DFT results

tetragonal Tl₆VI₈ (I4/mmm); r2SCAN+U+rVV10 (remark: the magnetic order is undecided); magnetic moment per formula unit 3.0 μB
Rh2FeSn (I4/mmm); DFT (PBEsol); magnetic moment per formula unit 3.8 μB
orthorhombic LiFe₂NbO₆ (Pbcn); r2SCAN meta-GGA; magnetic moment per formula unit 0.00 μB
orthorhombic TlFeSi₂O₆ (C222); PBE+U; magnetic moment per formula unit 0.00 μB
Zr4Co2In4Sn (P2/m); r2SCAN meta-GGA; magnetic moment per formula unit 0.00 μB
cubic MgIr₇ (Fm3̄m); r2SCAN meta-GGA; magnetic moment per formula unit 0.00 μB
monoclinic BaZr₃O₄N₂ (C2/m); r2SCAN meta-GGA; magnetic moment per formula unit 0.00 μB
trigonal Sr₄V₂O₉ (P3̄c1); r2SCAN meta-GGA; magnetic moment per formula unit 0.00 μB
tetragonal ThFeSi (P4/nmm); r2SCAN meta-GGA; magnetic moment per formula unit 0.00 μB
HfTa2W2C5 (P63/mmc); r2SCAN meta-GGA; magnetic moment per formula unit 0.00 μB
tetragonal ZrCu₂Si₂ (I4/mmm); r2SCAN meta-GGA; magnetic moment per formula unit 0.00 μB
monoclinic Y₂Pd₅Au₅ (C2/m); r2SCAN meta-GGA; magnetic moment per formula unit 0.00 μB
Cs3As3P4 (Cm); r2SCAN meta-GGA; magnetic moment per formula unit 0.00 μB
monoclinic K₂FeGe₃Se₈ (P2₁); LAK; magnetic moment per formula unit 0.00 μB
tetragonal CoGa₂S₄ (I4̄); r2SCAN+rVV10; magnetic moment per formula unit 0.00 μB
rhombohedral Co₃BeSi₂P₂ (R3̄m); r2SCAN meta-GGA; magnetic moment per formula unit 0.00 μB